{"compound": "CuF₂", "space_group": "No. 64", "method": "HSE03", "remark": "another spin order may be lower", "total magnetic moment [μB/formula unit]": 1.00}
{"compound": "NaV2H6", "space_group": "P4/mmm", "method": "r²SCAN", "total magnetic moment [μB/formula unit]": 0.00}
{"compound": "CuLa₂Ni₂", "space_group": "No. 71", "method": "r²SCAN+rVV10", "total magnetic moment [μB/formula unit]": 0.00}
{"compound": "C₂OsU₂", "space_group": "No. 139", "method": "DFT-LDA", "total magnetic moment [μB/formula unit]": 0.00}
{"compound": "F₆Pt", "space_group": "No. 62", "method": "r²SCAN+rVV10", "total magnetic moment [μB/formula unit]": 2.00}
{"compound": "N₂Sr₃", "space_group": "No. 206", "method": "r²SCANh", "total magnetic moment [μB/formula unit]": 0.00}
{"compound": "hexagonal InSc₃", "method": "HSE", "total magnetic moment [μB/formula unit]": 1.83}
{"compound": "Fe3PdO", "space_group": "Pm-3m", "method": "GGA-PBEsol", "remark": "another spin order may be lower", "total magnetic moment [μB/formula unit]": 7.84}
{"compound": "AsNaS₂", "space_group": "No. 9", "method": "r²SCAN+rVV10", "total magnetic moment [μB/formula unit]": 0.00}
{"compound": "Fe2TlSe2", "space_group": "I4/mmm", "method": "GGA-PBEsol", "total magnetic moment [μB/formula unit]": 5.52}
{"compound": "FeMnNiPt", "space_group": "No. 47", "method": "DFT-LDA", "remark": "another spin order may be lower", "total magnetic moment [μB/formula unit]": 4.37}
{"compound": "GdMn₂Sb₂", "space_group": "No. 164", "method": "GGA-PBE", "remark": "another spin order may be lower", "total magnetic moment [μB/formula unit]": 15.13}
{"compound": "KH2PO4", "space_group": "Fdd2", "method": "r²SCAN+rVV10", "total magnetic moment [μB/formula unit]": 0.00}
{"compound": "PZr₃", "space_group": "No. 86", "method": "r²SCAN", "total magnetic moment [μB/formula unit]": 0.00}
{"compound": "Ag₂NaS₄Ti", "space_group": "No. 111", "method": "r²SCAN", "total magnetic moment [μB/formula unit]": 0.00}
{"compound": "Pt₂Se₈TaV", "space_group": "No. 2", "method": "SCAN+rVV10", "remark": "another spin order may be lower", "total magnetic moment [μB/formula unit]": 2.00}
{"compound": "LaRh3Si2", "space_group": "P6/mmm", "method": "r²SCAN", "total magnetic moment [μB/formula unit]": 0.00}
{"compound": "CdI2-type I₂Mn", "method": "optB88-vdW", "remark": "in its own antiferromagnetic order", "total magnetic moment [μB/formula unit]": 0.00}
{"compound": "SrAuMnAs2", "space_group": "I-4m2", "method": "GGA-PBEsol", "remark": "another spin order may be lower", "total magnetic moment [μB/formula unit]": 4.02}
{"compound": "γ-F₂Sn", "space_group": "No. 92", "method": "r²SCAN+rVV10", "total magnetic moment [μB/formula unit]": 0.00}
{"compound": "Cl₄CuRb₂", "space_group": "No. 64", "method": "LAK", "total magnetic moment [μB/formula unit]": 1.00}
{"compound": "O₃RbTlV", "space_group": "No. 11", "method": "r²SCAN+U", "remark": "the magnetic order is undecided", "total magnetic moment [μB/formula unit]": 1.00}
{"compound": "CoPdAu2In", "space_group": "P3m1", "method": "WC", "remark": "not the ground state", "total magnetic moment [μB/formula unit]": 1.99}
{"compound": "UV₃₀C₃₀H", "space_group": "No. 148", "method": "r²SCAN", "total magnetic moment [μB/formula unit]": 0.00}
{"compound": "Cr2SeTe", "space_group": "P-3m1", "method": "SCAN", "remark": "another spin order may be lower", "total magnetic moment [μB/formula unit]": 8.00}
{"compound": "GaLiO₄V", "space_group": "No. 15", "method": "r²SCAN+U", "total magnetic moment [μB/formula unit]": 0.00}
{"compound": "Ni₂PdPt", "space_group": "No. 123", "method": "GGA-PBEsol", "total magnetic moment [μB/formula unit]": 2.09}
{"compound": "CKO₅Pu", "space_group": "No. 194", "method": "LDA+U", "remark": "other calculations of this phase find no net moment", "total magnetic moment [μB/formula unit]": 3.00}
{"compound": "CaIrO₈Zr₂", "space_group": "No. 65", "method": "r²SCAN", "total magnetic moment [μB/formula unit]": 0.00}
{"compound": "SeV", "space_group": "No. 186", "method": "DFT-LDA", "remark": "another spin order may be lower", "total magnetic moment [μB/formula unit]": 3.0}
{"compound": "Ca2Ti2As2OCl2", "space_group": "I4/mmm", "method": "r²SCAN", "remark": "another spin order may be lower", "total magnetic moment [μB/formula unit]": 1.37}
{"compound": "HgS₄Sc₂", "space_group": "No. 227", "method": "r²SCAN+rVV10", "total magnetic moment [μB/formula unit]": 0.00}